Computed values

Si2P4O3F2 (space group P-1) by r2SCAN+rVV10 => calculated Kane parameter E_p for the transition across the lowest direct bandgap 1.74 eV